Calculated properties

MACE-MPA-0 (machine-learned potential) gives TaNb3Ni2 intermetallic [Amm2, no. 38] a unit cell volume of 188.7 Å³ and a number of formula units Z of 2.

r2SCAN+U+rVV10 predicts that CoSn2Br6 [C2/c] has a unit cell volume of 1180 Å³ and a number of atoms in the cell of 36.

r2SCAN+rVV10 gives Na3Ca2TaO6 (sodium calcium tantalum oxide) [Fddd, no. 70] a unit cell volume of 1204 Å³, a number of atoms in the cell of 96 and a volume per atom of 12.54 Å³.

r²SCAN gives Ba3Ag4In4 [C2/m] a unit cell volume of 666.6 Å³ and a number of formula units Z of 2.

MS-PBEl gives Cu3BrI2 [Imm2, no. 44] a unit cell volume (Z = 2) of 311.5 Å³.

PET-OMat-S (machine-learned potential) gives In5PAs2Sb2 [Imm2, no. 44] a unit cell volume (20 atoms) of 631.2 Å³.

PBEsol predicts that Mn2Co4PbSb (manganese cobalt lead antimonide) [P4/mmm, no. 123] has a unit cell volume (8 atoms) of 106.2 Å³.

MACE-MPA-0 (machine-learned potential) gives RhCo4 intermetallic [I4/mmm, no. 139] a unit cell volume of 117.2 Å³ and a number of formula units Z of 2.

r²SCAN predicts that Ba2Pt4InGa3 [P-4m2] has a unit cell volume of 218.0 Å³, a number of formula units Z of 1 and a volume per atom of 21.80 Å³.

r²SCAN gives ScVNi2Ge2 (scandium vanadium nickel germanide) [P-4m2, no. 115] a unit cell volume (Z = 1) of 90.60 Å³.

r²SCAN gives MgHfRh2 intermetallic [Fm-3m, no. 225] a unit cell volume of 253.4 Å³ and a number of formula units Z of 4.

r2SCAN+rVV10 predicts that Ag2CdGeS4 [Pmn21] has a unit cell volume (Z = 2) of 361.8 Å³.

r²SCAN predicts that Ti3O (titanium oxide) [R32, no. 155] has a unit cell volume (hexagonal axes, Z = 12) of 654.2 Å³.

HSE06 gives Ta6CrMo5 intermetallic [Immm, no. 71] a unit cell volume (Z = 2) of 389.0 Å³.

PBE gives YPtSn intermetallic [F-43m, no. 216] a unit cell volume of 294.8 Å³ and a number of formula units Z of 4.

MS2 gives HfAu2Sn [Fm-3m] a unit cell volume of 308.2 Å³, a number of atoms in the cell of 16 and a volume per atom of 19.26 Å³.

PBE gives V2RhB2 (vanadium rhodium boride) [Pnnm, no. 58] a unit cell volume (20 atoms) of 203.6 Å³ and a volume per atom of 10.18 Å³.

r2SCAN+rVV10 gives C17H14ClNO [P21] a unit cell volume of 701.8 Å³, a number of atoms in the cell of 68 and a volume per atom of 10.32 Å³.

r²SCAN gives GaAl2P3 (gallium aluminum phosphide) [P3m1, no. 156] a unit cell volume of 244.8 Å³, a number of atoms in the cell of 12 and a volume per atom of 20.40 Å³.

r²SCAN predicts that Y3Pd12Bi intermetallic [P4/mmm, no. 123] has a unit cell volume (Z = 1) of 275.2 Å³.

PBEsol gives InGaPSb [Pmm2, no. 25] a unit cell volume of 109.3 Å³ and a number of formula units Z of 1.

r2SCAN+rVV10 gives ZrN2O5 [P-1, no. 2] a unit cell volume of 406.4 Å³ and a number of formula units Z of 4.

r2SCANh gives lutetium tantalate (LuTaO4) [P21, no. 4] a unit cell volume of 133.7 Å³ and a number of atoms in the cell of 12.

SevenNet-0 (machine-learned potential) predicts that Li2AgF6 (lithium silver fluoride) [Cmmm, no. 65] has a unit cell volume of 433.7 Å³ and a number of formula units Z of 4.